Calculated properties

- HfVGe in P4/nmm: r2SCAN conventional cell volume 98.40 Å³, number of formula units Z 2
- CoNi$_3$Ge$_4$ in R3: BLYP cell volume (hexagonal axes, 24 atoms) 349.6 Å³, volume per atom 14.57 Å³
- GaBP2 in P-4m2: PET-OMat-S (machine-learned potential) unit cell volume 63.65 Å³, number of formula units Z 1, volume per atom 15.91 Å³
- Hf$_2$Zr$_2$GaSi in C2: HISS unit cell volume 234.3 Å³, number of formula units Z 2
- Sc$_6$Ag$_2$Ga$_3$Sn in I4mm: r2SCAN volume of the unit cell 474.6 Å³, number of formula units Z 2
- V8Ga2C3N3 in P-3m1: r2SCAN volume of the unit cell (Z = 1) 165.9 Å³
- MgS$_2$O$_6$ in R3: rVV10 conventional cell volume (hexagonal axes, Z = 3) 380.0 Å³
- hcp Al: AM05 unit cell volume (2 atoms) 32.05 Å³, volume per atom 16.02 Å³
- ZnBeTe$_2$ in Pca2$_1$: r²SCAN+rVV10 conventional cell volume (32 atoms) 802.6 Å³
- Mn$_2$Ni$_5$Pd in I4/mmm: r²SCAN+rVV10 volume of the unit cell (Z = 2) 187.7 Å³
- PdC in P3: r²SCAN+rVV10 conventional cell volume (Z = 33) 788.7 Å³, volume per atom 11.95 Å³
- CdZnS2 in P-4m2: PET-OMAD-S (machine-learned potential) volume of the conventional unit cell 87.35 Å³, number of formula units Z 1, volume per atom 21.84 Å³
- tetragonal CaTiO$_3$: PET-MAD-S 1.6 (machine-learned potential) unit-cell volume (Z = 4) 223.4 Å³, volume per atom 11.17 Å³
- CsGeO in I4/mmm: PBEsol unit-cell volume 360.4 Å³, number of formula units Z 4, volume per atom 30.03 Å³
- WRh$_4$Zn$_3$ in P4/mmm: r2SCAN unit cell volume (Z = 1) 109.7 Å³, volume per atom 13.71 Å³
- Ni$_6$ZnSb in P$\bar{6}$m2: r2SCAN cell volume V (Z = 1) 94.32 Å³
- TaNbBi2 in Pmm2: r²SCAN+SOC unit cell volume (8 atoms) 183.1 Å³
- Cd5STe3Se in Cm: PBEsol cell volume V (20 atoms) 494.1 Å³
- Ga3In2P4Sb in Cm: HSE06 unit cell volume 478.6 Å³, number of formula units Z 2
- Ca$_3$STe$_2$ in P$\bar{3}$m1: r2SCAN volume of the conventional unit cell 174.6 Å³, number of formula units Z 1
- Na$_2$TlNbSe$_4$ in Fmm2: r²SCAN+rVV10 volume of the unit cell (Z = 4) 863.7 Å³
- WRu$_3$B$_8$ in Pmm2: r2SCAN volume of the conventional unit cell 108.0 Å³, number of atoms in the cell 12
- Cu$_4$Ta$_3$NbO$_{12}$ in C2: HSE06 unit cell volume (40 atoms) 564.7 Å³, volume per atom 14.12 Å³
- BaMn2Sn2 in I4/mmm: r²SCAN+rVV10 unit cell volume 261.1 Å³, number of formula units Z 2, volume per atom 26.11 Å³